Computed values

compound; symmetry; theory; remark; result
Al2Ni3AgHf2; P-4m2, tetragonal; PET-OMat-S (machine-learned potential); -; "cell volume V 119.9 Å³; number of atoms in the cell 8"
chalcopyrite AGSe; -; PW91; -; "cell volume V (16 atoms) 411.5 Å³; volume per atom 25.72 Å³"
SrPbCdO2ICl; Cm; HSE06; -; "cell volume V 349.3 Å³; number of atoms in the cell 14"
CrCs2I4; P4/mmm, tetragonal; r²SCAN; -; cell volume V (Z = 1) 372.4 Å³
rhombohedral TaBiBa2O6; -; SevenNet-0+D3(BJ) (machine-learned potential); -; "cell volume V (hexagonal axes) 478.7 Å³; number of atoms in the cell 30"
Pb2CaTe3; Immm, orthorhombic; SevenNet-0 (machine-learned potential); -; "cell volume V 417.1 Å³; number of atoms in the cell 12"
PdGeSb2S6; C2/m, monoclinic; r2SCAN+rVV10; -; cell volume V (40 atoms) 926.8 Å³
Cs2ClBr; P4/mmm, tetragonal; LDA; -; "cell volume V 135.2 Å³; number of formula units Z 1; volume per atom 33.81 Å³"
In2Pt2Mg; Pmmn, orthorhombic; r²SCAN; -; "cell volume V 194.9 Å³; number of atoms in the cell 10; volume per atom 19.49 Å³"
FePt3; I4/mmm; r²SCAN; not the ground state; "cell volume V 117.8 Å³; number of formula units Z 2; volume per atom 14.73 Å³"
Al3PtCo2; P4/mmm, tetragonal; HSE06; -; "cell volume V (6 atoms) 73.21 Å³; volume per atom 12.20 Å³"
La3Cu2; Fmmm; PBEsol; -; "cell volume V 502.5 Å³; number of formula units Z 4"
C26H18N4Ni; Cmc2_1, orthorhombic; r2SCAN+rVV10; -; cell volume V (196 atoms) 1770 Å³
CaThGe3; Pmma; r²SCAN; -; "cell volume V 243.9 Å³; number of atoms in the cell 10"
PbGePAs; Cm; revPBE+D3(BJ); doubtful; "cell volume V 166.2 Å³; number of formula units Z 2; volume per atom 20.77 Å³"
Sr2KAsCl2; P-6m2, hexagonal; PET-MAD-S 1.6 (machine-learned potential); -; "cell volume V 190.2 Å³; number of formula units Z 1"